Simulation summary

hafnium nickel carbide Hf4NiC2 (Cmcm, no. 63) | r²SCAN | ρλ along the worst axis: 64.2 ×10⁻¹⁶ Ω m²
Zn2TeSe (R3m, no. 160), H_i | DD-RSH-CAM | ε(+1/-1) − E_v: 1.11 eV | E_c − ε(+1/-1): 0.89 eV
Tl2AgVS4 (C2/c) | r²SCAN+rVV10 | atomic volume: 25.1 Å³/atom
pyrite-type ruthenium(IV) oxide | r²SCAN | G-modulus: 159 GPa | modulus of elasticity in tension: 398 GPa | Poisson's ratio σ: 0.25 | volumetric mass density: 7.76 g/cm^3 | B: 267 GPa | universal anisotropic index: 0.07; vs observed: bulk modulus 399 GPa (cubic Pa-3); RuO2 (rutile, P42/mnm): density 7.1 g/cm³
barium tantalum tungsten nitride BaTa3W3N9 (P31m, no. 157) | r²SCAN (remark: the magnetic order is undecided) | maximum local moment m_max: 0.09 Bohr magnetons | spontaneous magnetization: 0.07 T | magnitude of the spin polarisation P at the Fermi energy: 40 %
tungsten molybdenum iridium oxide WMo2IrO8 (P2/m, no. 10) | r²SCAN (remark: doubtful) | average of the 6 shortest interatomic distances from the Ir site: 2.022 Å
zirconium titanium vanadium silicide ZrTiVSi6 (Cm, no. 8) | r²SCAN | enthalpy of formation: -0.27 eV/atom
intermetallic HfNbIr6 (P4/mmm, no. 123) | r²SCAN | bulk modulus: 320 GPa
iron chromium oxide Fe2Cr3O12 (P2_1/c, no. 14) | r²SCAN+U | calculated band gap E_g: 2.28 eV
intermetallic Au10Zn6Ga (P-31m, no. 162) | r²SCAN | density of states at the Fermi energy: 0.27 per eV per atom
V4SiC3 (P6_3/mmc, no. 194) | r²SCAN | principal EFG component V_zz at the Si site: -7.51 ×10²¹ V/m² | EFG asymmetry parameter η at the Si site: 0.00
cerium rhodium silicide Ce3Rh2Si2 (Pbcm, no. 57) | r²SCAN | number of electrons in occupied 3p states per Si atom: 2.8 | centre of gravity of the occupied Si 3p states with respect to the Fermi energy: -2.56 eV